Calculated properties

[r²SCAN] orthorhombic CsPr(SO4)2 (Pnna): gravimetric heat capacity at constant volume (298 K) = 0.430 J g⁻¹ K⁻¹
[r²SCAN with HSE06's shift] melt-quenched amorphous As12Se58Te30 (remark: a learned potential made the glass): index of refraction at 1550 nm = 3.489
[r²SCAN] Tl2CoNp3O12 (C2/m): closest Co–O contact distance = 1.86 Å, closest Np–O contact distance = 1.91 Å, closest Tl–O contact distance = 2.87 Å
[r²SCAN+U] Ba2CuF6 (C2/m): size of the Cu NMR quadrupolar coupling C_Q = 127 MHz, highest ν_NQR(Cu) = 63.5 MHz
[r²SCAN] hexagonal Zr2NiSiP (P6_3/mmc): elastic modulus c11 = 269 GPa, elastic modulus c12 = 109 GPa, elastic modulus c13 = 119 GPa, elastic modulus c33 = 179 GPa, elastic modulus c44 = 104 GPa
[r²SCAN+U+rVV10] monoclinic TlTi2Br6 (C2/m): energy above the ground-state hull = 32 meV atom⁻¹, ρ_calc = 4.48 g/cc, spin-orbit-corrected formation energy per atom = -1.282 eV/atom
[r²SCAN with HSE06 band edges] rhombohedral CdSnF6 (R-3), fluorine-site vacancy: trap level E_t − E_v (+1/-1) = 4.82 eV, trap depth E_c − E_t (+1/-1) = 1.44 eV
[MS2] SrMgZnSi2 (I-4): average DOS within approximately ±0.4 eV of the Fermi level = 0.212 states/eV per atom